Calculated properties

Within r2SCAN+rVV10, BaScSb (space group I4/mmm) is found to have an electric field gradient (EFG) Vzz at barium nuclei of -0.13 ×10²¹ V/m², an asymmetry parameter of the electric field gradient at Ba of 0.00, a Ba quadrupolar coupling magnitude of 0.732 MHz, a highest-frequency Ba NQR line of 0.366 MHz, an electric field gradient (EFG) Vzz at scandium nuclei of 2.70 ×10²¹ V/m² and an asymmetry parameter of the electric field gradient at Sc of 0.54.